DFT results

LiNiUS3 (P2_1/m, monoclinic) | DFT-r2SCAN | energy above hull: 36 meV/atom | cohesive energy: 4.78 eV/atom | states at Fermi level: 0.27 per eV per atom | unenhanced Sommerfeld coefficient: 3.84 mJ/(mol K²) | density: 5.94 g/cm³ | formation energy with spin-orbit coupling: -1.359 eV/atom